{"formula": "benitoite-type BaSi₄O₉", "xc": "DFT (r2SCAN)", "sum of the elastic compliance constants s11 and s12 at 0 K [1/TPa]": 3.82, "elastic compliance constant s13 at T = 0 K [1/TPa]": -1.16, "elastic compliance constant s33 at T = 0 K [1/TPa]": 4.00}
{"formula": "rhombohedral Ca₂Zr₇O₁₆", "sg": "R-3", "xc": "DFT (r2SCAN)", "sum of the elastic compliance constants s11 and s12 at 0 K [1/TPa]": 3.11, "elastic compliance constant s13 at T = 0 K [1/TPa]": -1.26, "elastic compliance constant s33 at T = 0 K [1/TPa]": 4.37}
{"formula": "hexagonal LaAuSb", "sg": "P6₃/mmc", "xc": "r2SCAN+rVV10", "sum of the elastic compliance constants s11 and s12 at 0 K [1/TPa]": 6.45, "elastic compliance constant s13 at T = 0 K [1/TPa]": -3.15, "elastic compliance constant s33 at T = 0 K [1/TPa]": 13.7}
{"formula": "Ag2GeS3", "sg": "Cmc21", "xc": "DFT (r2SCAN)", "elastic compliance constant s11 at T = 0 K [1/TPa]": 29.1, "elastic compliance constant s22 at T = 0 K [1/TPa]": 23.9, "elastic compliance constant s33 at T = 0 K [1/TPa]": 17.4, "elastic compliance constant s12 at T = 0 K [1/TPa]": -13.8, "elastic compliance constant s13 at T = 0 K [1/TPa]": -5.74, "elastic compliance constant s23 at T = 0 K [1/TPa]": -6.55}
{"formula": "Y5Ge3", "sg": "P63/mcm", "xc": "DFT (r2SCAN)", "sum of the elastic compliance constants s11 and s12 at 0 K [1/TPa]": 5.21, "elastic compliance constant s13 at T = 0 K [1/TPa]": -1.48, "elastic compliance constant s33 at T = 0 K [1/TPa]": 9.36}